Simulation summary

Sr2(CN2)Cl2 (space group C2/m, No. 12), strontium self-interstitial, in the growth that favours it most by r²SCAN with HSE06 band edges (remark: further charges may be stable) → formation energy for E_F in the middle of the band gap 0.53 eV
orthorhombic Bi2Se3, selenium on the bismuth site, site 4c at 0.01 0.25 0.17, in the growth that favours it most by r²SCAN+rVV10 with HSE06 band edges → formation energy for E_F in the middle of the band gap 0.65 eV
orthorhombic BaF2 (space group Pnma), Ba vacancy, in the growth that favours it most by r²SCAN with HSE06 band edges → formation energy for E_F in the middle of the band gap -2.63 eV
CsLiHgTe2 (space group I-4m2), Li vacancy, in the growth that favours it most by r²SCAN+rVV10 with HSE06 band edges (remark: further charges may be stable) → formation energy for E_F in the middle of the band gap 0.21 eV
CaFe2O4-type SrIn2O4, strontium self-interstitial, in the growth that favours it most by r²SCAN with HSE06 band edges (remark: further charges may be stable) → formation energy for E_F in the middle of the band gap 4.27 eV
Cs2RbGe2Br7 (space group C2/m, No. 12), bromine self-interstitial, in equilibrium with the phases into which the crystal would decompose by r²SCAN+rVV10 with HSE06 band edges (remark: further charges may be stable) → formation energy for E_F in the middle of the band gap 0.02 eV
AuAsO4 (space group C2/c, No. 15), hydrogen interstitial, in equilibrium with the phases into which the crystal would decompose by r²SCAN with HSE06 band edges → formation energy for E_F in the middle of the band gap 0.95 eV
CaCuSF (space group P4/nmm, No. 129), copper vacancy, in the growth that favours it most by r²SCAN with HSE06 band edges → formation energy for E_F in the middle of the band gap -0.48 eV
CaTa2O(P4O13)(P2O7) (space group C2/m, No. 12), titanium dopant on a tantalum site, site 4g at 0 0.24 0, in the growth that favours it most by r²SCAN with HSE06 band edges (remark: further charges may be stable) → formation energy for E_F in the middle of the band gap 1.35 eV
orthorhombic BiSbSe3, selenium vacancy, site 4c at 0.21 0.25 0.3, in the growth that favours it most by r²SCAN+rVV10 with HSE06 band edges (remark: further charges may be stable) → formation energy for E_F in the middle of the band gap 0.45 eV
Y3Au3Sb4 (space group I-43d), interstitial Au, in the growth that favours it most by r²SCAN with HSE06 band edges → formation energy for E_F in the middle of the band gap 0.46 eV
calcium gallium oxide Ca5Ga6O14 (space group Cmc2_1, No. 36), hydrogen interstitial, in the growth that favours it most by r²SCAN with HSE06 band edges → formation energy for E_F in the middle of the band gap 0.00 eV
Na2PtH6 (space group Fm-3m), interstitial Li, in equilibrium with the phases into which the crystal would decompose by r²SCAN with HSE06 band edges → formation energy for E_F in the middle of the band gap -0.92 eV
LaPS (space group Pnma, No. 62), fluorine dopant on a sulfur site, site 4c at 0.01 0.25 0.31, in the growth that favours it most by r²SCAN with HSE06 band edges (remark: further charges may be stable) → formation energy for E_F in the middle of the band gap 0.42 eV
ZrO2 (space group P42/nmc), interstitial Co, in the growth that favours it most by r²SCAN with HSE06 band edges (remark: further charges may be stable) → formation energy for E_F in the middle of the band gap 2.14 eV
Ba3(BO3)As (space group P63/mmc), Ba vacancy, site 4f at 1/3 2/3 0.6, in the growth that favours it most by r²SCAN with HSE06 band edges (remark: further charges may be stable) → formation energy for E_F in the middle of the band gap 0.58 eV
CaGa2As2 (space group R-3m), Te on As's site, in the growth that favours it most by r²SCAN with HSE06 band edges → formation energy for E_F in the middle of the band gap 1.88 eV
lanthanum magnesium zinc telluride La2MgZnTe5 (space group Cmc2_1, No. 36), zinc on the magnesium site, in the growth that favours it most by r²SCAN+rVV10 with HSE06 band edges → formation energy for E_F in the middle of the band gap 0.65 eV
Mg2Si (space group Fm-3m), Al on Si's site, in the growth that favours it most by r²SCAN with HSE06 band edges → formation energy for E_F in the middle of the band gap 1.01 eV
In6TeO12 (space group R-3, No. 148), indium vacancy, in the growth that favours it most by r²SCAN with HSE06 band edges (remark: further charges may be stable) → formation energy for E_F in the middle of the band gap 5.62 eV
Mg3ZnO4 (space group Pmmm), O vacancy, site 2s at 0.5 0 0.24, in the growth that favours it most by r²SCAN with HSE06 band edges (remark: further charges may be stable) → formation energy for E_F in the middle of the band gap 2.38 eV
LaZn3As3 (space group Pnma), As vacancy, site 4c at 0.14 0.25 0.57, in the growth that favours it most by r²SCAN with HSE06 band edges (remark: further charges may be stable) → formation energy for E_F in the middle of the band gap 1.41 eV
Sr3Te2S (space group I4/mmm, No. 139), samarium dopant on a strontium site, site 4e at 0 0 0.34, in the growth that favours it most by r²SCAN+rVV10 with HSE06 band edges (remark: further charges may be stable) → formation energy for E_F in the middle of the band gap -0.31 eV
BaNiO2 (space group Cmcm), interstitial H, in the growth that favours it most by r²SCAN with HSE06 band edges (remark: further charges may be stable) → formation energy for E_F in the middle of the band gap 1.35 eV